Calculated properties

Calculations on MnRh4CuGa2 (#123) with r2SCAN yield a cell volume V of 106.6 Å³ and a number of atoms in the cell of 8.
With PET-OMat-S (machine-learned potential), we obtain for Ti4Zr4CN (#12) a cell volume V (Z = 2) of 337.9 Å³.